Calculated properties

We ran r2SCAN meta-GGA on Sr2W2O3N3 (R-3m, No. 166) and found that its smallest principal value of ħω_p is 3.86 eV, its fraction of incident solar radiation absorbed by a flat surface is 56 %, its Q_LSP (−ε′/ε″) at 633 nm is 0.00 and its reflectivity at 633 nm is 19 %.